Calculated properties

* InGaTe3 [Cmc21]: DFT (LDA) minimum optical phonon frequency ω$_{min}$ at the Γ point (imaginary modes negative) 23.80 cm^-1
* rock-salt GaN [Fm-3m], +4.5% biaxial strain in the (110) plane, other dimensions held: DFT (LDA) minimum optical phonon frequency ω$_{min}$ at the Γ point (imaginary modes negative) -151.6 cm^-1
* ordered In$_{0.75}$Ga$_{0.25}$P [P-4m2]: DFT-r2SCAN minimum optical phonon frequency ω$_{min}$ at the Γ point (imaginary modes negative) 62.13 cm^-1, lattice thermal conductivity at 300 K, averaged over x, y and z 40.46 W/mK, κ$_{lat}$ ⊥ c at 300 K 42.76 W/mK, c-axis component of the lattice thermal conductivity tensor at 300 K 35.86 W/mK, isotopically pure lattice thermal conductivity κ$_{pure}$ at 300 K, averaged over x, y and z 41.20 W/mK
* LiSc2TaO6 [R3], +2.25% biaxial strain in the (0001) plane: MACE-MPA-0 (machine-learned potential) minimum optical phonon frequency ω$_{min}$ at the Γ point (imaginary modes negative) 125.8 cm^-1
* Cu$_{2}$K$_{2}$S$_{4}$Th [C2/m]: DFT-r2SCAN minimum optical phonon frequency ω$_{min}$ at the Γ point (imaginary modes negative) 73.20 cm^-1
* AgPt$_{2}$Ta [I4/mmm]: DFT-r2SCAN minimum optical phonon frequency ω$_{min}$ at the Γ point (imaginary modes negative) 114.3 cm^-1, phonon-induced electrical resistivity parallel to the basal plane at 300 K 35.32 μΩ cm, phonon-induced electrical resistivity in the c direction at 300 K 33.66 μΩ cm, electron-phonon coupling constant λ 0.211, average distance an electron travels between collisions at 300 K 11.93 nm
* Cu$_{2}$PbTe$_{3}$ [Imm2]: PET-OMat-S (machine-learned potential) minimum optical phonon frequency ω$_{min}$ at the Γ point (imaginary modes negative) 30.05 cm^-1
* ordered LaMg$_{3}$Si$_{0.5}$Ge$_{0.5}$ [Amm2]: PET-OMat-S (machine-learned potential) minimum optical phonon frequency ω$_{min}$ at the Γ point (imaginary modes negative) 50.15 cm^-1
* ordered In$_{0.75}$Al$_{0.25}$Sb$_{0.75}$As$_{0.25}$ [Cm]: PET-OMat-S (machine-learned potential) minimum optical phonon frequency ω$_{min}$ at the Γ point (imaginary modes negative) 45.51 cm^-1
* BrFeNaO$_{6}$ [P312], at the lattice parameters of NaFeO$_{6}$I: DFT-r2SCAN minimum optical phonon frequency ω$_{min}$ at the Γ point (imaginary modes negative) 136.4 cm^-1
* BaRhZn2 [R3m]: PET-MAD-S 1.6 (machine-learned potential) minimum optical phonon frequency ω$_{min}$ at the Γ point (imaginary modes negative) 52.19 cm^-1
* Sc2NbZn [P4/mmm]: PET-OMat-S (machine-learned potential) minimum optical phonon frequency ω$_{min}$ at the Γ point (imaginary modes negative) 119.8 cm^-1